Computed values

| compound | theory | RPA correction to E_form [eV per atom] |
|---|---|---|
| WC-type NbN | derived from r2SCAN and from the RPA on formation and cohesion (on PBE's orbitals) | 0.12 |